BaCuLuSSe2 (space group Cmcm); r2SCAN shifted to the HSE06 gap; refractive index at 589 nm (along a) 2.72; refractive index at 589 nm (along b) 2.65; refractive index at 589 nm (along c) 2.69
Tb/AlGaAs2 (110) interface; DFT (r2SCAN); interface energy -3.03 J/m²